PET-MAD, harmonic, on a structure that the potential relaxed and DFT didn't predicts that orthorhombic AgLaMgSe3 (space group Pnma, #62) has an ω_upper/ω_lower of the lowest phonon gap (MLIP, 1 if none) of 1, a MLIP zero-point energy E_ZPE of 23.1 meV/atom and a MLIP vibrational entropy S_vib at 298 K of 248.4 J/(mol K).

a learned potential, harmonic, on a structure that the potential relaxed and DFT didn't predicts that orthorhombic sodium ditungstate (Na2W2O7) (space group Ima2, #46) has an ω_upper/ω_lower of the lowest phonon gap (MLIP, 1 if none) of 1.29, a MLIP zero-point energy E_ZPE of 66.8 meV/atom and a MLIP vibrational entropy S_vib at 298 K of 244 J/(mol K). When Na2W2O7 (Cmce) is measured, the standard entropy is 60.8 cal/(mol K) (298 K).

a learned potential, harmonic, on a structure that the potential relaxed and DFT didn't gives orthorhombic CaY2Pd3Al3 (space group Amm2, #38) (element: Al) an ω_upper/ω_lower of the lowest phonon gap (MLIP, 1 if none) of 1, a MLIP zero-point energy E_ZPE of 29.4 meV/atom, a MLIP vibrational entropy S_vib at 298 K of 314.1 J/(mol K), a MLIP-predicted mean aluminum phonon frequency of 220 cm⁻¹ and an rms displacement of Al along one axis at 298 K from a machine-learned potential of 0.104 Å.

a learned potential, harmonic, on a structure that the potential relaxed and DFT didn't predicts that orthorhombic BaInO (space group Pmma, #51) has an ω_upper/ω_lower of the lowest phonon gap (MLIP, 1 if none) of 1, a MLIP zero-point energy E_ZPE of 25.5 meV/atom and a MLIP vibrational entropy S_vib at 298 K of 121.5 J/(mol K).

PET-MAD, harmonic, on a structure that the potential relaxed and DFT didn't predicts that monoclinic Hf2SiO6 (space group P2/c, #13) has an ω_upper/ω_lower of the lowest phonon gap (MLIP, 1 if none) of 1.02, a MLIP zero-point energy E_ZPE of 79.4 meV/atom and a MLIP vibrational entropy S_vib at 298 K of 155.7 J/(mol K).

PET-MAD, harmonic, on a structure that the potential relaxed and DFT didn't predicts that orthorhombic SrSb2Te4 (space group Pnma, #62) has an ω_upper/ω_lower of the lowest phonon gap (MLIP, 1 if none) of 1, a MLIP zero-point energy E_ZPE of 15.6 meV/atom and a MLIP vibrational entropy S_vib at 298 K of 353.5 J/(mol K).

a learned potential, harmonic, on a structure that the potential relaxed and DFT didn't predicts that orthorhombic strontium orthostannate (Sr2SnO4) (space group Pbam, #55) has an ω_upper/ω_lower of the lowest phonon gap (MLIP, 1 if none) of 1, a MLIP zero-point energy E_ZPE of 56.6 meV/atom and a MLIP vibrational entropy S_vib at 298 K of 152.6 J/(mol K).

a learned potential, harmonic, on a structure that the potential relaxed and DFT didn't gives tetragonal Ga2GeSe (space group I-42d, #122) an ω_upper/ω_lower of the lowest phonon gap (MLIP, 1 if none) of 1.03, a MLIP zero-point energy E_ZPE of 31.0 meV/atom and a MLIP vibrational entropy S_vib at 298 K of 138.8 J/(mol K).

a learned potential, harmonic, on a structure that the potential relaxed and DFT didn't predicts that monoclinic Al2GeO5 (space group C2/c, #15) has an ω_upper/ω_lower of the lowest phonon gap (MLIP, 1 if none) of 1, a MLIP zero-point energy E_ZPE of 91.3 meV/atom and a MLIP vibrational entropy S_vib at 298 K of 91.2 J/(mol K).

PET-MAD, harmonic, on a structure that the potential relaxed and DFT didn't gives SrW5Si3 (space group Pmma) an ω_upper/ω_lower of the lowest phonon gap (MLIP, 1 if none) of 1, a MLIP zero-point energy E_ZPE of 34.7 meV/atom and a MLIP vibrational entropy S_vib at 298 K of 279.0 J/(mol K).

PET-MAD, harmonic, on a structure that the potential relaxed and DFT didn't gives orthorhombic LaYTiO5 (space group Pnma, #62) an ω_upper/ω_lower of the lowest phonon gap (MLIP, 1 if none) of 1.07, a MLIP zero-point energy E_ZPE of 60.8 meV/atom and a MLIP vibrational entropy S_vib at 298 K of 166.4 J/(mol K).

a learned potential, harmonic, on a structure that the potential relaxed and DFT didn't gives monoclinic Co2Au2Se5 (space group P21/m, #11) an ω_upper/ω_lower of the lowest phonon gap (MLIP, 1 if none) of 1, a MLIP zero-point energy E_ZPE of 33.0 meV/atom and a MLIP vibrational entropy S_vib at 298 K of 315.0 J/(mol K).

PET-OMat, harmonic, on a structure that the potential relaxed and DFT didn't predicts that PdPt2Au (space group Pmma) has an ω_upper/ω_lower of the lowest phonon gap (MLIP, 1 if none) of 1, a MLIP zero-point energy E_ZPE of 20.7 meV/atom and a MLIP vibrational entropy S_vib at 298 K of 170.8 J/(mol K).

a learned potential, harmonic, on a structure that the potential relaxed and DFT didn't predicts that MgTi2O5 (space group C2/c) has an ω_upper/ω_lower of the lowest phonon gap (MLIP, 1 if none) of 1, a MLIP zero-point energy E_ZPE of 75.8 meV/atom and a MLIP vibrational entropy S_vib at 298 K of 120.0 J/(mol K). Experiment gives MgTi2O5 (Cmcm) a standard entropy of 30.4 cal/(mol K) (298.16 K, low-temperature calorimetry).

a learned potential, harmonic, on a structure that the potential relaxed and DFT didn't predicts that monoclinic Y2O2(O2) (space group C2/m, #12) has an ω_upper/ω_lower of the lowest phonon gap (MLIP, 1 if none) of 1.42, a MLIP zero-point energy E_ZPE of 65.9 meV/atom and a MLIP vibrational entropy S_vib at 298 K of 109.8 J/(mol K).

a learned potential, harmonic, on a structure that the potential relaxed and DFT didn't predicts that monoclinic ordered Na0.25Li1.75BeF4 (space group P2/m, #10) (element: Li) has an ω_upper/ω_lower of the lowest phonon gap (MLIP, 1 if none) of 1.14, a MLIP zero-point energy E_ZPE of 70.8 meV/atom, a MLIP vibrational entropy S_vib at 298 K of 128.8 J/(mol K), a MLIP-predicted mean lithium phonon frequency of 355 cm⁻¹ and an rms displacement of Li along one axis at 298 K from a machine-learned potential of 0.139 Å.